According to r2SCAN+U, FeOF (P4₂/m, no. 84) has a total spin moment of 0.00 μB/formula unit.
According to N12, GdSb2O4Cl (P4/mmm) (remark: other calculations of this phase find no net moment) has a total magnetic moment of 7.00 μB/formula unit.
According to vdW-DF3-opt2, TiNiSb (F-43m, no. 216) has a total spin moment of 0.00 μB per formula unit.
At the r2SCAN+rVV10 level, MgCdTeS (R3m, no. 160) shows a total spin moment of 0.00 μB per formula unit.
According to DFT-PBE, WB₆ (C222₁, no. 20) has a magnetic moment of 0.00 μB/formula unit.
According to DFT (r2SCAN), RuPdP₆ (C2/m, no. 12) has a magnetic moment of 0.00 μB/formula unit.
According to DFT (r2SCAN), LiSc₅Hf₂(AsO₄)₈ (I-42m, no. 121) has a total spin moment of 0.00 μB per formula unit.
According to rev-vdW-DF2, ZrGeTe (P4/nmm, no. 129) has a total magnetic moment of 0.00 μB per formula unit.
At the DFT-PBE level, V3MoC4 (Pm-3m) shows a total spin moment of 0.00 μB per formula unit.
According to optB86b-vdW, P₂O₂I₅Cl (P1, no. 1) has a net magnetic moment of 0.00 μB/formula unit.
According to DFT (r2SCAN), CaCu2Si (P21/c) has a magnetic moment per formula unit of 0.00 μB.
According to DFT (r2SCAN), ZrZn₁₁ (I4₁/amd, no. 141) has a net magnetic moment of 0.00 μB per formula unit.
At the DFT (r2SCAN) level, Pt₂Au₂ZrO₅ (P2₁/m, no. 11) shows a net moment of 0.00 μB/formula unit.
At the r2SCAN+rVV10 level, VPtAl (F-43m, no. 216) shows a magnetic moment per formula unit of 0.00 μB.
At the r2SCAN+rVV10 level, wurtzite-stannite Cu₂CdSiSe₄ shows a net moment per formula unit of 0.00 μB.
According to DFT (LDA), Ca2InGa3P4 (P3m1) has a magnetic moment of 0.00 μB per formula unit.